DFT results

With PBEsol+D3(BJ), we obtain for Rb2Li2ZnCdSe4 (space group C222) a cell volume of 467.5 Å³, a number of formula units Z of 2 and a volume per atom of 23.38 Å³. Calculations on BrCl2ILi4 (space group I-4, #82) with PET-OMAD-S+D3(BJ) (machine-learned potential) yield a cell volume of 359.6 Å³ and a number of atoms in the cell of 16.